First-principles data

Calculations on NbVO5 (space group Pmn21) with GGA-PBE yield a unit-cell volume (Z = 2) of 189.0 Å³.
Calculations on Cs3KAu2P2 (space group Pm) with HSE yield a conventional cell volume of 273.8 Å³ and a number of formula units Z of 1.
Calculations on TaVNi4 (space group Pmmn, #59) with DFT-LDA yield a cell volume (Z = 2) of 139.7 Å³.
Calculations on SrPtAgGe2 (space group F222) with HSE yield a cell volume of 412.3 Å³ and a number of atoms in the cell of 20.
With r2SCAN+rVV10, we obtain for Ba2SrAs2 (space group P-3m1, #164) a volume of the unit cell of 179.8 Å³ and a number of atoms in the cell of 5.
With r²SCAN, we obtain for GeI2 (space group P41212) a unit cell volume of 472.7 Å³ and a number of formula units Z of 4.
Calculations on La2Mn12GaGe11 (space group Cm, #8) with r²SCAN yield a unit cell volume of 865.8 Å³, a number of atoms in the cell of 52 and a volume per atom of 16.65 Å³.
With Stillinger-Weber (force field), we obtain for Zn2Cd2SSeTe2 (space group Pmm2, #25) a unit cell volume (8 atoms) of 217.5 Å³ and a volume per atom of 27.19 Å³.
Calculations on Cs2MgCdSbAs (space group I212121) with TPSS yield a cell volume (24 atoms) of 844.4 Å³.
With PBE+D3(BJ), we obtain for HfSSe (space group P3m1, #156) a volume of the unit cell (Z = 1) of 68.58 Å³ and a volume per atom of 22.86 Å³.
Calculations on Sc4CuGa (space group Cm, #8) with r²SCAN yield a volume of the conventional unit cell (Z = 2) of 248.8 Å³.
Calculations on tetragonal YOF (space group P4/nmm, #129) with GGA-PBEsol yield a cell volume V of 78.71 Å³ and a number of formula units Z of 2.